Calculated properties

Within PBEsol, ScRhCuSi2 [I-4m2, no. 119] is found to have a formation energy per atom of -0.78 eV/atom.
BaSr [P-3m1, no. 164] was studied in HSE06, where its formation energy per atom equals 0.02 eV/atom.
Within RPA@r²SCAN, Sc2PtAg [P4/mmm, no. 123] is found to have a formation energy per atom of -0.77 eV/atom.
Ca2MnPuO6 [R-3, no. 148] was studied in r²SCAN+U, where its formation energy per atom equals -2.93 eV/atom.
Within r²SCAN, ReNi [P4/mmm] is found to have a formation energy per atom of 0.10 eV/atom.
ZrTiCo [P4/nmm, no. 129] was studied in r²SCAN, where its formation energy per atom equals -0.20 eV/atom.
Within r²SCAN+rVV10, BaSrIrSi [R3m, no. 160] is found to have a formation energy per atom of -0.55 eV/atom.
1T-TiSSe was studied in PET-OMAD-S (machine-learned potential) (remark: doubtful: it includes the strain energy of another functional's geometry), where its formation energy per atom equals -1.26 eV/atom.
B5PAs4 [R3m, no. 160] was studied in SCAN, where its formation energy per atom equals -0.17 eV/atom.
Ba2Ca(PO4)2 [C2/m, no. 12] was studied in r²SCAN, where its formation energy per atom equals -3.09 eV/atom.
Pr3SbTe2 [C2/m, no. 12] was studied in r²SCAN+rVV10, where its formation energy per atom equals -1.66 eV/atom.
TaNb5Co4Ni2 [Imm2, no. 44] was studied in TM (remark: doubtful: it includes the strain energy of another functional's geometry), where its formation energy per atom equals -0.11 eV/atom.
Within r²SCAN, Mg2Ir5ZnP2 [P4/mbm] is found to have a formation energy per atom of -0.51 eV/atom.
CdSn2O5 [Cmcm, no. 63] was studied in HSE06, where its formation energy per atom equals -1.47 eV/atom.
Within r²SCAN, Hf4Pd3Pt [Pm, no. 6] is found to have a formation energy per atom of -0.81 eV/atom.
CuMnSnSe4 [Imma, no. 74] was studied in r²SCAN, where its formation energy per atom equals -0.52 eV/atom.
Within r²SCAN+rVV10, Rb3SbS4 [Pnma] is found to have a formation energy per atom of -1.09 eV/atom.
Ti3Co4Cu [R-3m, no. 166] was studied in HSE06, where its formation energy per atom equals -0.08 eV/atom.
Within r²SCAN, Ba4In2P [I4/mmm] is found to have a formation energy per atom of -0.69 eV/atom.
Mg2ZrAu4Ge [P4/mmm] was studied in HSE06, where its formation energy per atom equals -0.38 eV/atom.
Within r²SCAN+rVV10, PdNiP [P-62m, no. 189] is found to have a formation energy per atom of -0.49 eV/atom.
CoRuO2(BO3) [P-3] was studied in r²SCAN+U, where its formation energy per atom equals -1.61 eV/atom.
Within LDA, YZrSb2 [R-3m] is found to have a formation energy per atom of -0.94 eV/atom.
Within rSCAN, CsRbAgBi [P21/m, no. 11] (remark: doubtful: it includes the strain energy of another functional's geometry) is found to have a formation energy per atom of -0.38 eV/atom.
Within r²SCAN+U, SrCo3(P2O7)2 [P21/c, no. 14] is found to have a formation energy per atom of -2.40 eV/atom.
BeZn3S4 [P-4m2, no. 115] was studied in WC, where its formation energy per atom equals -0.88 eV/atom.
Fr2MnCdBrCl5 [Cm, no. 8] was studied in PBEsol, where its formation energy per atom equals -1.48 eV/atom.
Within r²SCAN, CoNi4Rh2Ir [P2/m, no. 10] is found to have a formation energy per atom of 0.04 eV/atom.
Within r²SCAN+rVV10, Mg5Te4Se [P3m1] is found to have a formation energy per atom of -1.10 eV/atom.
Within HSE06, CaCuTe2 [P4/mmm] (remark: doubtful: it includes the strain energy of another functional's geometry) is found to have a formation energy per atom of -0.68 eV/atom.
Within r²SCAN+rVV10, InGa3Te4 [P63mc, no. 186] is found to have a formation energy per atom of -0.41 eV/atom.
gadolinium arsenide [Fm-3m, no. 225] was studied in r²SCAN+rVV10, where its formation energy per atom equals -1.76 eV/atom. Experimentally, it has a formation enthalpy of -74.4 kcal/mol, or -1.61 eV/atom (NaCl structure).